Simulation summary

C2H8ClNOGe in #2; r2SCAN+rVV10; conventional cell volume 302.5 Å³; number of formula units Z 2
wurtzite CdTe; WC; conventional cell volume 135.8 Å³; number of formula units Z 2